ZnIn2GeO6 [R3, No. 146] / r²SCAN / electron Frohlich coupling: 1.12 / electron polaron binding: 75 meV / electron polaron mass: 0.27 m_e / hole Frohlich coupling: 3.87 / hole polaron binding: 269 meV / hole polaron mass: 6.1 m_e
cristobalite-type BAsO4 / r²SCAN / electron Frohlich coupling: 1.60 / electron polaron binding: 168 meV / electron polaron mass: 0.90 m_e / mean longitudinal polar phonon: 103 meV
Sr3InN3 [P63/m, No. 176] / r²SCAN / electron Frohlich coupling: 0.720 / electron polaron binding: 35 meV / electron polaron mass: 0.25 m_e / mean longitudinal polar phonon: 48 meV
KNd(SO4)2 [P-1] / r²SCAN / electron Frohlich coupling: 11.6 / hole Frohlich coupling: 15.9 / mean longitudinal polar phonon: 46 meV
SrCaAs2O7 [P-1, No. 2] / r²SCAN / electron Frohlich coupling: 2.94 / electron polaron binding: 143 meV / electron polaron mass: 0.90 m_e / hole Frohlich coupling: 15.8 / mean longitudinal polar phonon: 47 meV
Sr6CaSn(BO3)6 [R-3, No. 148] / r²SCAN / electron Frohlich coupling: 3.41 / electron polaron binding: 183 meV / electron polaron mass: 1.4 m_e / hole Frohlich coupling: 15.1 / mean longitudinal polar phonon: 51 meV
YAgSeS [P21] / r²SCAN / electron Frohlich coupling: 1.08 / electron polaron binding: 34 meV / electron polaron mass: 0.54 m_e / hole Frohlich coupling: 1.23 / hole polaron binding: 39 meV / hole polaron mass: 0.72 m_e
TlDySe2 [R-3m, No. 166] / r2SCAN+rVV10 and r2SCAN / electron Frohlich coupling: 1.93 / electron polaron binding: 39 meV / electron polaron mass: 0.92 m_e / hole Frohlich coupling: 1.22 / hole polaron binding: 25 meV / hole polaron mass: 0.33 m_e